Na₃La₂(BO₃)₃ (#38) by r2SCAN shifted to the HSE06 gap → refractive index at long wavelengths 1.71, electronic permittivity 2.94, refractive index at 589 nm 1.73, birefringence at long wavelengths 0.016, birefringence at 589 nm 0.016, Abbe number 52